First-principles data

Within r2SCAN meta-GGA, Ba2(SO4)2·H2O (P2_1, No. 4) is found to have a unit cell volume of 405.9 Å³ and a number of atoms in the cell of 30.

SnAu3Ag2 (P1, No. 1) was studied in MACE-MPA-0 (machine-learned potential), where its unit-cell volume (6 atoms) equals 113.7 Å³ and its volume per atom equals 18.96 Å³.

Within r2SCAN meta-GGA, orthorhombic perovskite TaNaO3 (Pnma, No. 62) is found to have a cell volume (20 atoms) of 233.6 Å³ and a volume per atom of 11.68 Å³.

Within HSE06 hybrid DFT, BaIr2Ga5 (C2/m) is found to have a unit cell volume (Z = 2) of 329.1 Å³.

Ti6W5Rh (Immm) was studied in SevenNet-l3i5 (machine-learned potential), where its volume of the conventional unit cell (24 atoms) equals 379.2 Å³ and its volume per atom equals 15.80 Å³.

GaBNP (P3m1, No. 156) was studied in DFT (PBEsol), where its conventional cell volume (4 atoms) equals 46.85 Å³ and its volume per atom equals 11.71 Å³.

TiSbS2 (C2/c) was studied in r2SCAN meta-GGA, where its cell volume V equals 337.1 Å³ and its number of atoms in the cell equals 16.

Within PET-OMat-S (machine-learned potential), Co2Nb (P6_3/mmc, No. 194) is found to have a unit-cell volume of 152.0 Å³ and a number of atoms in the cell of 12.

WO3 (P2_1/c, No. 14) was studied in r2SCAN meta-GGA, where its volume of the conventional unit cell (16 atoms) equals 212.5 Å³ and its volume per atom equals 13.28 Å³.

Within r2SCAN+rVV10, Au2MgHF11 (P2_1/c, No. 14) is found to have a conventional cell volume of 820.8 Å³ and a number of atoms in the cell of 60.

Within DFT (PBEsol), Ca2PdH4 (I4/mmm) is found to have a cell volume V of 167.0 Å³ and a number of formula units Z of 2.

Within SevenNet-l3i5 (machine-learned potential), CdZn2STe2 (Imm2) is found to have a unit cell volume (12 atoms) of 339.5 Å³.